Calculated properties

* rhombohedral KIn2Sb2 (space group R-3m): r2SCAN+rVV10 unit cell volume (hexagonal axes, Z = 3) 527.4 Å³
* orthorhombic LaGeBi2 (space group Pmma): optB86b-vdW unit cell volume (Z = 2) 241.8 Å³
* hexagonal Sc2GeO (space group P63/mmc): PBEsol unit cell volume 117.0 Å³, number of atoms in the cell 8, volume per atom 14.63 Å³
* cubic VCu (space group Pm-3m): HSE06 unit cell volume 25.37 Å³, number of formula units Z 1, volume per atom 12.69 Å³
* AgCuAl2 (space group P4mm): rev-vdW-DF2 unit cell volume 61.17 Å³, number of formula units Z 1
* Rb2LiPF6 (space group Fm-3m): r2SCAN unit cell volume 564.2 Å³, number of formula units Z 4
* Zr2AlN (space group P63/mmc): r2SCAN unit cell volume (Z = 2) 131.2 Å³
* WV3N4 (space group P3m1): PBEsol unit cell volume (Z = 1) 85.76 Å³
* monoclinic SnTi2S2Se4 (space group C2): optB88-vdW unit cell volume 427.2 Å³, number of formula units Z 2, volume per atom 23.74 Å³
* cubic PdS2: PW91 unit cell volume 211.9 Å³, number of formula units Z 4
* CdZnTe2 (space group P-4m2): PBE unit cell volume 132.8 Å³, number of formula units Z 1, volume per atom 33.21 Å³
* orthorhombic GeAs2O5 (space group Pbcn): r2SCAN unit cell volume (Z = 4) 391.4 Å³
* rhombohedral Cs2K2BeAs2 (space group R-3m): PBEsol unit cell volume (hexagonal axes) 794.0 Å³, number of atoms in the cell 21
* monoclinic Y3Al4N7 (space group C2/m): PBEsol unit cell volume (Z = 2) 315.2 Å³, volume per atom 11.26 Å³
* MgZr3N4 (space group Pm-3m): r2SCAN unit cell volume (Z = 1) 93.44 Å³, volume per atom 11.68 Å³
* orthorhombic Mg5S3Se2 (space group Immm): PBEsol unit cell volume 370.4 Å³, number of formula units Z 2